Computed values

compound, symmetry, theory, result
orthorhombic EuYPd₂, "Amm2, orthorhombic", r2SCAN meta-GGA, closest Pd–Pd contact distance 2.86 Å; shortest Eu–Pd bond length 3.00 Å; shortest Y–Pd bond length 3.00 Å
C7H8BrNO2, P21/c, r2SCAN+rVV10, shortest H–O bond length 1.00 Å; shortest H–N bond length 1.03 Å; shortest C–H bond length 1.08 Å; shortest C–O bond length 1.23 Å; closest C–C contact distance 1.38 Å; shortest H–Br bond length 2.17 Å
monoclinic Fe₄Rh₅Pd₂, "C2/m, monoclinic", r2SCAN meta-GGA, shortest Fe–Rh bond length 2.51 Å; shortest Fe–Pd bond length 2.54 Å
monoclinic Ti₂NiSb, "P2₁/m, monoclinic", r2SCAN meta-GGA, shortest Ti–Ni bond length 2.42 Å; shortest Ni–Sb bond length 2.56 Å
rhombohedral MnSc₂ZrS₆, "R3, rhombohedral", r2SCAN meta-GGA, shortest Mn–S bond length 2.52 Å; shortest Zr–S bond length 2.53 Å; shortest Sc–S bond length 2.55 Å
Rh7Zn5B3, Pmma, r2SCAN meta-GGA, shortest Rh–B bond length 2.10 Å; shortest Zn–B bond length 2.48 Å; shortest Rh–Zn bond length 2.59 Å; closest Zn–Zn contact distance 2.64 Å
tetragonal CsLi₂SbS₄, "I4̄2m, tetragonal", r2SCAN+rVV10, shortest Sb–S bond length 2.34 Å; shortest Li–S bond length 2.63 Å; shortest Cs–S bond length 3.31 Å
hexagonal NpZn₃P₃, "P6₃/mmc, hexagonal", r2SCAN meta-GGA, shortest Zn–P bond length 2.31 Å; shortest Np–P bond length 2.87 Å